Calculations on α-Sn [Fd-3m] (-1% biaxial strain in the (001) plane) with DFT (LDA) yield a density of states within about 0.2 eV of the Fermi level of 0.050 states/eV per atom, an energy relative to the unstrained cell of 1.425 meV/atom and a mean in-plane stress, positive in tension of -0.693 GPa. With DFT-PBEsol, we obtain for Al4P3Sb [R3m] a density of states within about 0.2 eV of the Fermi level of 0.053 states/eV per atom, a shear modulus (Hill average) of 37.33 GPa, a Young's modulus (Hill average) of 95.92 GPa, an elastic constant C11 of 127.6 GPa, an elastic constant C12 of 48.76 GPa and an elastic constant C13 of 41.90 GPa. Calculations on TaZrC2 [P4/mmm] with WC yield a density of states within about 0.2 eV of the Fermi level of 0.286 states/eV per atom and a mean Fermi velocity of 7.487 10⁵ m/s. Calculations on IrRhAl2 [P4/mmm] with DFT (r2SCAN) yield a density of states within about 0.2 eV of the Fermi level of 0.273 states/eV per atom and a mean Fermi velocity of 4.717 10⁵ m/s. Calculations on MoNiCuAl [Pmmm] ((001) in-plane biaxial strain of -0.5%) with DFT-PBEsol yield a density of states within about 0.2 eV of the Fermi level of 1.020 states/eV per atom, a mean Fermi velocity of 2.595 10⁵ m/s, an energy relative to the unstrained cell of 0.419 meV/atom and a mean in-plane stress, positive in tension of -1.182 GPa. With DFT (LDA), we obtain for AlB2-type YB2 [P6/mmm] a density of states within about 0.2 eV of the Fermi level of 0.338 states/eV per atom and a mean Fermi velocity of 5.872 10⁵ m/s. With DFT-PBE, we obtain for Mo3NbC3Si [Immm] a density of states within about 0.2 eV of the Fermi level of 0.723 states/eV per atom. Calculations on B2 ScAg [Pm-3m] with AM05 yield a density of states within about 0.2 eV of the Fermi level of 0.833 states/eV per atom and a mean Fermi velocity of 4.462 10⁵ m/s.